Calculated properties

BaSc₂F₈ (Fm-3m)
functional: LDA
mean energy of the filled barium p states: -7.10 eV